First-principles data

Compound, Space group, Functional, Result
orthorhombic CaAlF₅, No. 20, DFT-r2SCAN, volume of the conventional unit cell (28 atoms) 348.6 Å³
La2(HPO3)3, Pnma, DFT-r2SCAN, volume of the conventional unit cell 858.8 Å³; number of atoms in the cell 68; volume per atom 12.63 Å³
Sr2ZnCdO2S2, Cm, DFT-r2SCAN, volume of the conventional unit cell 333.4 Å³; number of formula units Z 2
hexagonal TaSnS₄, No. 187, r²SCAN+D3(BJ), volume of the conventional unit cell 125.8 Å³; number of formula units Z 1